DFT results

hexagonal NbSi₂, T/K = 300 / r2SCAN / median MFP of heat-carrying phonons: 70 nm / κ-weighted median phonon speed: 4.5 km/s / median lifetime of heat-carrying phonons: 15 ps